Computed values

Calculations on 151Eu Mössbauer spectroscopy of cubic K₆EuI₈ (space group Fm3̄m) with r2SCAN+rVV10 yield an isomer shift (IS) at the Eu site relative to EuF₃ of -13.7 mm/s and a nuclear quadrupole coupling constant of europium of 0.00 mm/s. Calculations on the 151Eu Mössbauer spectrum of EuInI3 (space group Cmcm) with r2SCAN+rVV10 yield an isomer shift (IS) at the Eu site relative to EuF₃ of -13.3 mm/s, a nuclear quadrupole coupling constant of europium of 2.79 mm/s, an EFG tensor eigenvalue Vzz for Eu of 2.22 ×10²¹ V/m² and a Eu quadrupolar asymmetry parameter ηQ of 0.01.